Simulation summary

Within DFT-r2SCAN, Na$_{2}$MgPb (Cmcm, no. 63) is found to have a unit cell volume of 481.4 Å³, a number of atoms in the cell of 16 and a volume per atom of 30.09 Å³.
Within DFT-r2SCAN, RbOs2O6 (Fd-3m) is found to have a volume of the unit cell of 1034 Å³ and a number of formula units Z of 8.
CaNi$_{2}$Si (Cmcm, no. 63) was studied in DFT-r2SCAN, where its unit cell volume (16 atoms) equals 266.9 Å³.
InBSb$_{2}$ (R3m, no. 160) was studied in DFT-PBEsol, where its unit-cell volume (hexagonal axes, Z = 3) equals 306.8 Å³.
Pt3IrSi4 (Cm) was studied in PET-OMat-S (machine-learned potential), where its volume of the conventional unit cell equals 482.0 Å³, its number of formula units Z equals 4 and its volume per atom equals 15.06 Å³.
Within DFT-r2SCAN, Mo$_{2}$Ga (P6$_{3}$/mmc, no. 194) is found to have a volume of the unit cell (6 atoms) of 91.15 Å³ and a volume per atom of 15.19 Å³.
Within DFT-PBEsol, CH$_{2}$N$_{2}$ (Fdd2, no. 43) is found to have a volume of the unit cell (Z = 8) of 216.8 Å³ and a volume per atom of 5.420 Å³.
Within DFT-HSE06, CaIrCuSi2 (I-4m2) is found to have a cell volume (Z = 2) of 164.8 Å³.